DFT results

## Ba5Er8Zn4O21 (space group I4/m)
r2SCAN meta-GGA results
mean phonon frequency (Ba): 106 cm-1
mean phonon frequency (Er): 145 cm-1
mean phonon frequency (Zn): 198 cm-1
mean phonon frequency (O): 378 cm-1